Calculated properties

r2SCAN meta-GGA gives hexagonal LaHg$_{2}$ (space group P6/mmm) a free-carrier plasma frequency of 4.72 eV, an rms electron group velocity at E$_{F}$ of 5.66 ×10⁵ m/s, a resistivity–mean free path product (ρλ) of 13.4 ×10⁻¹⁶ Ω m², a minimum plasma frequency of 4.08 eV, a largest principal plasma frequency of 5.79 eV and a ρλ product along the best axis of 8.54 ×10⁻¹⁶ Ω m².

r2SCAN+rVV10 shifted to the HSE06 gap predicts that Cs2US4 (space group I4/mmm) has a calculated offset of the absorption onset above the band gap of 0.06 eV, a direct absorption onset at α = 10 μm⁻¹ of 1.53 eV and a theoretical maximum power conversion efficiency of a 0.5 μm thick solar cell from direct absorption of 31.3 %.

r2SCAN meta-GGA gives rhombohedral Y$_{2}$Co$_{17}$ (10-11) a surface energy per unit area of 2.03 J m⁻².

DFT (PBEsol) predicts that AgAl3 (space group P63/mmc) has a mean atomic volume of 17.8 Å3/atom.

r2SCAN meta-GGA gives monoclinic VFe$_{4}$Ir (space group C2/m) a magnitude of the V spin magnetic moment with spin-orbit coupling of 1.70 μ_B, a magnitude of the Fe spin magnetic moment with spin-orbit coupling of 2.84 μ_B, a magnitude of the Ir spin magnetic moment with spin-orbit coupling of 0.67 μ_B and a net spin magnetisation including spin-orbit coupling of 9.57 μB per formula unit.

r2SCAN meta-GGA predicts that hexagonal Hf$_{6}$RhSe$_{2}$ (space group P-62m) has a mean atomic volume of 19.2 Å3/atom.

r2SCAN meta-GGA predicts that monoclinic Cu$_{2}$NiS$_{3}$ (space group Cc) has a free-carrier plasma frequency of 2.34 eV, an rms electron group velocity at E$_{F}$ of 2.36 ×10⁵ m/s, a resistivity–mean free path product (ρλ) of 22.9 ×10⁻¹⁶ Ω m², a minimum plasma frequency of 2.28 eV, a largest principal plasma frequency of 2.41 eV and a ρλ product along the best axis of 21.4 ×10⁻¹⁶ Ω m².

r2SCAN with HSE06 band edges gives a substitutional Sc impurity at the Hf site in trigonal Hf$_{2}$(CN$_{2}$)N$_{2}$ (space group P-3m1) (chemical potential limit: equilibrium with host decomposition phases) an E$_{f}$(q = -1, E$_{F}$ = E$_{VBM}$) of 2.49 eV.

r2SCAN meta-GGA gives rhombohedral Sr$_{2}$Rh$_{3}$Ir (space group R-3m) a reflectivity for light of wavelength 450 nm of 57 %, a reflectivity for light of wavelength 550 nm of 70 %, a reflectivity for light of wavelength 633 nm of 70 % and a reflectivity for light of wavelength 650 nm of 70 %.

r2SCAN+rVV10 with HSE06 band edges gives NaBr(100) grown on Na$_{3}$AgO$_{2}$(110) a hole barrier from the film into the substrate of -2.80 eV and an electron barrier from the substrate into the film of 0.240 eV.

the RPA on the volume (on r2SCAN's orbitals) gives MgCdZn2Te4 (space group I-42m) a volume in the random-phase approximation of 31.13 Å3/atom.

HSE06 hybrid DFT predicts that Te vacancy in Hg2BeTe3 (space group Cmc21) (site 8b at 0.15 0.19 0.39) has a (2+/0) thermodynamic transition level above the valence band edge of 0.39 eV, a (2+/0) thermodynamic transition level below the conduction band edge of 0.83 eV, a (0/2−) thermodynamic transition level above the valence band edge of 1.05 eV and a (0/2−) thermodynamic transition level below the conduction band edge of 0.17 eV.

r2SCAN meta-GGA predicts that the complex formed by a substitutional Sc impurity at the Hf site and a substitutional Ti impurity at the Hf site in ferroelectric orthorhombic hafnium(IV) oxide (remark: the host may rearrange around Sc_Hf–Ti_Hf(+1); the host may rearrange around Sc_Hf–Ti_Hf(+2)) has a (2+/1+) thermodynamic transition level above the valence band edge of -0.24 eV.

HSE06+SOC predicts that electrons in TiFeCoGa (space group F-43m) has a thermopower at 900 K for a doping level of 1e+19 cm⁻³ of -626 μV/K, a thermopower at 900 K for a doping level of 1e+20 cm⁻³ of -449 μV/K and a thermopower at 900 K for a doping level of 1e+21 cm⁻³ of -256 μV/K.

r2SCAN meta-GGA predicts that hexagonal LiVF$_{3}$ (space group P6$_{3}$22) has an E$_{form}$ of -2.96 eV atom⁻¹.

r2SCAN+rVV10 predicts that Cs2AgSbCl6 double perovskite (space group Fm-3m) has a net spin moment of 0.00 μB per atom.

r2SCAN meta-GGA predicts that cubic CsK$_{4}$Pd$_{3}$F$_{12}$ (space group Im-3) has a net spin moment of 0.05 μB per atom.

HSE06 hybrid DFT gives InGa3PSb3 (space group Cm) a calculated bandgap energy of 0.00 eV.

an independent-particle absorption spectrum (r2SCAN+U, shifted to HSE06's gap) gives delafossite copper(I) ferrite (gap: HSE06, wavelength: 589, thickness: 50) a calculated offset of the absorption edge above E$_{g}$ of 0.19 eV, a refractive index at 589 nm of 3.09 and a birefringence Δn at 589 nm of 0.402.

r2SCAN+rVV10 gives orthorhombic Sr$_{2}$BiGaS$_{5}$ (space group Cmc2$_{1}$) (absolute temperature 300 K) a lattice thermal conductivity κ$_{L}$ of 1.7 W/(m·K), an isotopically pure lattice thermal conductivity of 1.7 W/(m·K), a κ$_{L}$ at 100 nm grain size of 1.3 W/(m·K), a thermal diffusivity of the lattice of 1.1 mm²/s, a heat capacity at constant volume (C$_{v}$) of 1.60 MJ/(m³ K) and a heat-capacity-weighted relative anharmonic linewidth (% of phonon frequency) of 2.5.

r2SCAN+U predicts that monoclinic Rb$_{3}$CeBr$_{6}$ (space group P2$_{1}$/c) has an E_above_hull of 18 meV atom⁻¹ and a theoretical density of 3.54 g cm⁻³.

HSE06+D3(BJ) predicts that Sb3GaSeS3Te2 (space group Cm) has a calculated bandgap energy of 1.00 eV.

r2SCAN+rVV10 gives a Co$_{2}$Si(001)/ZnTe(110) stack a smallest cross-interface atomic separation of 2.41 Å and a dipole potential step across the interface of 0.390 eV.

r2SCAN+rVV10 gives Sr6N2Te3 (space group I4/mmm) a bulk elastic modulus of 41 GPa.

r2SCAN+rVV10 predicts that monoclinic SnGeS$_{3}$ (space group P2$_{1}$/c) has a second-order elastic constant C$_{11}$ of 24.5 GPa, a second-order elastic constant C$_{12}$ of 5.9 GPa, a second-order elastic constant C$_{13}$ of 14.6 GPa, a second-order elastic constant C$_{22}$ of 23.4 GPa, a second-order elastic constant C$_{23}$ of 22.9 GPa and a second-order elastic constant C$_{33}$ of 78.3 GPa.

r2SCAN meta-GGA predicts that orthorhombic Zn$_{3}$Si (space group Pmmm) has a mean atomic volume of 14.6 Å3/atom.

HSE06 hybrid DFT gives Sb4O7 (space group P-1) a bulk elastic modulus of 45 GPa.

r2SCAN meta-GGA predicts that tetragonal MgNbN$_{2}$ (space group I4$_{1}$/amd) has a net spin moment of 0.00 μB per atom.

r2SCAN meta-GGA predicts that tetragonal NaMnP (space group P4/nmm) has a hydrostatic pressure coefficient of the energy gap of -43.3 meV/GPa, a calculated band gap volume deformation potential of 1.96 eV, a calculated direct-gap volume deformation potential a$_{V}$ of 1.54 eV, a d ln M/d ln V of 0.38 and an incompressibility K of 45.3 GPa.

r2SCAN meta-GGA predicts that orthorhombic KCuZrF$_{7}$ (space group Cmcm) (remark: without LO-TO splitting) has a highest Γ-point phonon frequency of 623 cm⁻¹.

r2SCAN meta-GGA predicts that trigonal K$_{3}$Ag$_{2}$NiF$_{9}$ (space group P-3m1) has a Curie transition temperature of 387 K, a magnetic transition temperature (MFA) of 616 K, a Curie–Weiss temperature of -346 K and a magnon energy bandwidth of 808 meV.

r2SCAN meta-GGA predicts that the (10-10) surface of Rb3BaNi2Ir2O12 (space group R3m) has a surface energy per unit area of 0.55 J m⁻².